First-principles data

formula; symmetry; case; functional; remark; result; experiment
orthorhombic TiCo2Sn2; Pmmn; -; DFT (r2SCAN); -; "magnetisation μ_0M 0.096 T; degree of spin polarisation at the Fermi energy 23 %"; -
MgTiIrPt; I-4m2; -; DFT (r2SCAN); -; "unscreened free-carrier plasma energy ħω_p 4.69 eV; smallest principal value of unscreened ħω_p 1.49 eV; lowest plasmon excitation energy 17.85 eV; α_s (opaque sample) 40 %; T_vis of a 10 nm film 19 %; bandwidth of hyperbolic dispersion 0.17 eV"; -
ZrTiCS; P-6m2; -; DFT (r2SCAN); -; "zirconium 4d density of states at the Fermi energy per eV per zirconium atom 0.28; titanium 3d density of states at the Fermi energy per eV per titanium atom 0.50; carbon 2p density of states at the Fermi energy per eV per carbon atom 0.027; sulfur 3p density of states at the Fermi energy per eV per sulfur atom 0.030"; -
NaBa3Ru2O9; P63/mmc; -; DFT (r2SCAN); -; "Néel temperature T_N 140 K; T_ord (mean field) 225 K; magnon bandwidth 74 meV; maximum magnon propagation speed 15 km s⁻¹; minimum spin-wave velocity 8.9 km s⁻¹"; -
orthorhombic RaMnF4; Cmc21; -; r2SCAN+U; -; "Néel temperature T_N 24 K; T_ord (mean field) 58 K; Curie–Weiss temperature -60 K; magnon bandwidth 6.0 meV; maximum magnon propagation speed 3.0 km s⁻¹"; -
monoclinic ordered HgS0.25Se0.25Te0.5; C2/m; -; DFT (r2SCAN); -; density of states N(E) averaged over approximately E_F ± 0.2 eV 0.536 states/eV per atom; -
tetragonal ZrH2; -; -; DFT (r2SCAN); -; enthalpy of formation -0.63 eV/atom; formation enthalpy = -38.9 kcal/mol (298 K, oxygen combustion calorimetry)
zircon-type HoAsO4; -; substitutional silicon on the arsenic site, in the growth environment that most promotes this defect; r2SCAN with HSE06 band edges; further charges may be stable; defect formation energy E^f for a mid-gap Fermi level 0.07 eV; -